Compound & Symmetry & Functional & Remark & Result \\
\hline
monoclinic InZrSbO$_6$ & P2$_1$ & r²SCAN+rVV10 & - & unit-cell volume (36 atoms) 444.6 Å³ \\
spinel MnFe2O4 & Fd-3m & PBE+U & - & unit-cell volume 641.8 Å³; number of formula units Z 8 \\
Li3In4N4 & R3m & r²SCAN & - & unit-cell volume (hexagonal axes) 905.5 Å³; number of formula units Z 6 \\
rhombohedral CuAlSSe & R3m & PBEsol+D3(BJ) & - & unit-cell volume (hexagonal axes) 231.5 Å³; number of formula units Z 3 \\
SrAgSeH & P4/nmm & GGA-PBE & - & unit-cell volume 161.9 Å³; number of formula units Z 2 \\
rhombohedral Hf$_2$ZrGe$_2$O$_{10}$ & R3m & GGA-PBEsol & - & unit-cell volume (hexagonal axes, Z = 3) 452.4 Å³ \\
TiCr2AlC2 & P63/mmc & MACE-MPA-0 (machine-learned potential) & - & unit-cell volume (Z = 2) 128.5 Å³ \\
hexagonal AlSe & P6$_3$mc & r²SCAN+D3(BJ) & - & unit-cell volume 398.9 Å³; number of formula units Z 8; volume per atom 24.93 Å³ \\
aragonite-type BaCO$_3$ & - & SCAN & - & unit-cell volume 302.6 Å³; number of formula units Z 4 \\
W3ReS8 & P-6m2 & GFN1-xTB (tight binding) & doubtful: it relaxed to a cell whose proportions differ from the given one's by over 8% & unit-cell volume (12 atoms) 206.4 Å³ \\
rhombohedral RbIn$_2$TiCl$_6$ & R3 & GGA-PBEsol & - & unit-cell volume (hexagonal axes, Z = 3) 912.4 Å³; volume per atom 30.41 Å³ \\
monoclinic Ru$_3$Si$_4$ & C2/m & SevenNet-l3i5 (machine-learned potential) & - & unit-cell volume (Z = 2) 203.2 Å³ \\